| crystal | symmetry | case | method | result |
|---|---|---|---|---|
| orthorhombic potassium lithium sulfate (KLiSO4) | Pna21, #33 | (121) facet | DFT-r2SCAN | surface energy 0.41 J/m² |
| Cu2HgGeTe2S2 | Fmm2 | - | DFT-HSE06 | computed least direct gap 0.57 eV; computed band gap with spin-orbit coupling 0.38 eV |
| tetragonal Hf-Pt-Sn compound Hf2Pt2Sn | P4/mbm, #127 | - | DFT-r2SCAN | permittivity at 633 nm (ε1) 4.9; permittivity at 633 nm (ε2) 22 |
| tetragonal KSbBr2F4 | P42/m, #84 | - | DFT-r2SCAN | mean Bader charge (K) 0.91 e; mean Bader charge (Sb) 2.92 e; mean Bader charge (Br) -0.45 e; mean Bader charge (F) -0.73 e |
| melilite-type Be2Gd2GeO7 | - | - | DFT-r2SCAN | net magnetic moment 0.00 μB per atom |
| orthorhombic Sc-Ta-Ni-Pt compound ScTaNi2Pt4 | Pmm2, #25 | - | DFT-r2SCAN | elastic constant (C11) 345 GPa; elastic constant (C12) 136 GPa; elastic constant (C13) 171 GPa; elastic constant (C22) 393 GPa; elastic constant (C23) 146 GPa; elastic constant (C33) 323 GPa |
| Ag3Bi4O12 | Im-3 | - | DFT-r2SCAN | elastic constant (C11) 217 GPa; elastic constant (C12) 86.9 GPa; elastic constant (C44) 42.8 GPa |
| hexagonal scandium iridium aluminum silicide Sc3IrAl3Si2 | P-62m, #189 | - | DFT-r2SCAN | volume 17.1 Å³ per atom |
| tetragonal cobalt niobate (CoNb2O6) | P42/mnm, #136 | - | r²SCAN+U | largest atomic moment 2.62 μB; magnetisation 0.00 T; lead of parallel spins over the best other order -3 meV per magnetic atom |
| Al2VO4(OH)3 | C2/m | - | DFT-r2SCAN | electron density of states mass 13 m_e; effective density of conduction states at 300 K 1.1e+21 per cm³; distance to the next conduction band 0.00 eV; hole mass 3.3 m_e; hole density of states mass 4.3 m_e; effective density of valence states at 300 K 2.2e+20 per cm³ |
| tetragonal cadmium magnesium titanium selenide CdMgTiSe4 | I-4, #82 | - | PBEsol+DMFT | largest lasting moment of a d shell in the paramagnet 0.000 μB; largest instantaneous moment of a d shell 1.475 μB |
| rhombohedral gallium tin chloride GaSnCl3 | R-3, #148 | - | r²SCAN+rVV10 | energy above hull 109 meV/atom; cohesive energy 3.10 eV/atom; density 3.50 g/cm³; formation energy with spin-orbit coupling -1.006 eV/atom |
| monoclinic Mo-Rh-Pt compound Mo2Rh3Pt3 | Pm, #6 | - | DFT-r2SCAN | states at the Fermi level 1.19 per eV per atom |
| tetragonal rubidium silver plutonium oxide Rb4AgPu3O12 | I4/m, #87 | - | r²SCAN+U | magnetisation 0.11 T |
| cubic Mg-Zr-Ir-Co compound MgZrIrCo | F-43m, #216 | - | PET-OMat-S (machine-learned potential) | volume 15.7 Å³ per atom |
| rhombohedral La-Ni-Cu compound La3Ni7Cu2 | R-3m, #166 | - | DFT-r2SCAN | states at the Fermi level per eV per atom of its element (La 5d) 0.59; states at the Fermi level per eV per atom of its element (La 4f) 0.070; states at the Fermi level per eV per atom of its element (Ni 3d) 0.45; states at the Fermi level per eV per atom of its element (Cu 3d) 0.10 |